Simulation summary

Hg2SnSe4 (#82) by r2SCAN+rVV10 → ΔHf -0.32 eV per atom
GdZnPO (R-3m) by DFT (r2SCAN) → ΔHf -2.05 eV per atom
Hg2P2O7·2H2O (#2) by r2SCAN+rVV10 → ΔHf -1.51 eV per atom
Li2CdSiS4 (#82) by HSEsol → ΔHf -1.10 eV per atom
Nb2NH (#194) by DFT (r2SCAN) → ΔHf -0.76 eV per atom
Ca2NdNbO6 (#146) by DFT (r2SCAN) → ΔHf -3.34 eV per atom
HgNiF6 (R-3) by DFT (r2SCAN) → ΔHf -1.70 eV per atom
LiSc(CN2)2 (#10) by DFT (PBEsol) → ΔHf -0.75 eV per atom